DFT-r2SCAN gives In7Si2 (space group C2/m) a net moment of 0.00 μB/formula unit.
DFT-r2SCAN predicts that CsCl-type rubidium iodide has a net moment m per formula unit of 0.00 μB.